Computed values

amorphous 58.2TiO2·21.2La2O3·20.6HfO2 / r²SCAN+rVV10 (remark: a learned potential made the glass) / mass density: 5.868 g/cc / modulus of elasticity in tension: 106.157 GPa / ⟨CN_cation⟩: 6.431 / mean nearest-neighbour bond distance: 2.213 Å / formation energy relative to the pure elements: -3.587 eV/atom